At the r²SCAN level, AlB2-type ScB2 shows a phonon-limited resistivity at 300 K along the best direction in r2SCAN of 8.42 μΩ cm, a ratio of the highest to the lowest resistivity by direction in r2SCAN of 1.11, a phonon-limited resistivity at 77 K by Ziman's formula in r2SCAN of 0.22 μΩ cm, a rise of the phonon-limited resistivity with temperature at 300 K in r2SCAN of 0.56 % per K, a Drude lifetime of the electrons at 300 K in r2SCAN of 18.1 fs and a plasma energy in r2SCAN of 5.57 eV. According to r²SCAN, L12 ScGa3 (space group Pm-3m) has a phonon-limited resistivity at 300 K along the best direction in r2SCAN of 12.61 μΩ cm, a ratio of the highest to the lowest resistivity by direction in r2SCAN of 1, a phonon-limited resistivity at 77 K by Ziman's formula of 1.93 μΩ cm, a rise of the phonon-limited resistivity with temperature at 300 K in r2SCAN of 0.36 % per K, a Drude lifetime of the electrons at 300 K in r2SCAN of 7.6 fs and a plasma energy in r2SCAN of 7.14 eV.